DFT results

Task: estimate the PET-MAD-S 1.6+D3(BJ) (machine-learned potential) result for trigonal HfSSe (P3m1, #156).
Answer: unit cell volume 70.92 Å³ and number of atoms in the cell 3

Q: What does MACE-MPA-0 (machine-learned potential) give for BaSrTi2O6 (Imm2)?
A: The unit cell volume (20 atoms) is 258.3 Å³.

Q: What does r²SCAN+rVV10 give for hexagonal Cs2Sn2S3 (P6_3/mmc, #194)?
A: The unit cell volume (Z = 2) is 524.7 Å³.

Q: What does GGA-PBEsol give for hexagonal ZrNiBe4 (P-6m2, #187)?
A: The unit cell volume (6 atoms) is 64.20 Å³.

Q: What does r²SCAN give for hexagonal NaCuS (P6_3/mmc, #194)?
A: The unit cell volume (6 atoms) is 106.0 Å³ and the volume per atom is 17.67 Å³.

Task: estimate the r²SCAN+rVV10 result for tetragonal RuIn3 (P4_2/mnm, #136).
Answer: unit cell volume 355.0 Å³ and number of formula units Z 4

Task: estimate the r²SCAN+rVV10 result for orthorhombic NaCd4O5 (Immm, #71).
Answer: unit cell volume 252.2 Å³ and number of atoms in the cell 20

Task: estimate the r²SCAN result for SrBi3O7 (Pnma).
Answer: unit cell volume 721.2 Å³ and number of formula units Z 4

Q: What does r²SCAN give for trigonal NbMoInC (P-3m1, #164)?
A: The unit cell volume is 121.7 Å³ and the number of formula units Z is 2.

Task: estimate the r²SCAN+rVV10 result for rhombohedral SbSiSe3 (R-3, #148).
Answer: unit cell volume (hexagonal axes, Z = 6) 792.3 Å³ and volume per atom 26.41 Å³

Q: What does PET-OMat-S (machine-learned potential) give for cubic PbFe2SnO6 (Fm-3m, #225)?
A: The unit cell volume is 478.7 Å³, the number of formula units Z is 4 and the volume per atom is 11.97 Å³.

Q: What does PET-MAD-S 1.6 (machine-learned potential) give for cubic In3GaP4 (P-43m, #215)?
A: The unit cell volume is 194.0 Å³ and the number of formula units Z is 1.

Q: What does MACE-MPA-0 (machine-learned potential) give for tetragonal SrIrBN (P4/nmm, #129)?
A: The unit cell volume is 115.2 Å³ and the number of formula units Z is 2.

Q: What does PET-MAD-S 1.6+D3(BJ) (machine-learned potential) give for Zn5Se2Te3 (R3m)?
A: The unit cell volume (hexagonal axes, 30 atoms) is 770.2 Å³.

Q: What does r²SCAN give for BaSrZn2Cl8 (I-4)?
A: The unit cell volume is 640.5 Å³, the number of formula units Z is 2 and the volume per atom is 26.69 Å³.

Task: estimate the r²SCAN+rVV10 result for monoclinic Tl3GdBr6 (C2, #5).
Answer: unit cell volume 759.6 Å³, number of atoms in the cell 20 and volume per atom 37.98 Å³

Q: What does rev-vdW-DF2 give for rhombohedral CNI (R3m, #160)?
A: The unit cell volume (hexagonal axes, 9 atoms) is 228.2 Å³.

Q: What does HSE06+D3 give for triclinic Au3(NO2)4(NO3)16As (P-1, #2)?
A: The unit cell volume (80 atoms) is 1059 Å³.

Task: estimate the r²SCAN result for hexagonal Sr3CrS5 (P6_3/mcm, #193).
Answer: unit cell volume 397.3 Å³, number of formula units Z 2 and volume per atom 22.07 Å³

Q: What does r²SCAN+rVV10 give for Cs3OF (P21/m)?
A: The unit cell volume is 297.4 Å³ and the number of atoms in the cell is 10.

Task: estimate the r²SCAN result for ScV6Ge4Si2 (P6/mmm).
Answer: unit cell volume 191.2 Å³ and number of formula units Z 1

Q: What does r²SCAN give for monoclinic GaSi3P (Cc, #9)?
A: The unit cell volume is 402.0 Å³ and the number of formula units Z is 4.

Task: estimate the GGA-PBEsol result for cubic Cs4Cl3F (Pm-3m, #221).
Answer: unit cell volume 305.7 Å³ and number of atoms in the cell 8

Q: What does r²SCAN+rVV10 give for rhombohedral Sr2CuSi (R3m, #160)?
A: The unit cell volume (hexagonal axes) is 376.3 Å³ and the number of formula units Z is 3.

Task: estimate the MS2 result for tetragonal Li4SO (P4/mmm, #123).
Answer: unit cell volume 69.69 Å³ and number of atoms in the cell 6

Q: What does WC give for Sr2AlAu (Amm2)?
A: The unit cell volume (Z = 2) is 243.3 Å³ and the volume per atom is 30.42 Å³.

Task: estimate the PET-OMat-S (machine-learned potential) result for Ta2W3Ti2 (R-3m).
Answer: unit cell volume (hexagonal axes, 21 atoms) 352.1 Å³

Task: estimate the r²SCAN result for tetragonal Mg2Pd9Zn (P4/mmm, #123).
Answer: unit cell volume 179.5 Å³ and number of formula units Z 1

Task: estimate the r²SCAN result for tetragonal SnGeSi14 (P-4m2, #115).
Answer: unit cell volume (16 atoms) 336.5 Å³

Task: estimate the r²SCAN result for orthorhombic Mg3ZnCd (Imm2, #44).
Answer: unit cell volume 207.9 Å³, number of formula units Z 2 and volume per atom 20.79 Å³

Q: What does GGA-PBEsol give for trigonal CaBe2As2 (P-3m1, #164)?
A: The unit cell volume is 86.83 Å³, the number of formula units Z is 1 and the volume per atom is 17.37 Å³.

Task: estimate the PET-OMat-S (machine-learned potential) result for Heusler compound CrRu2Si (remark: not the ground state).
Answer: unit cell volume (16 atoms) 207.0 Å³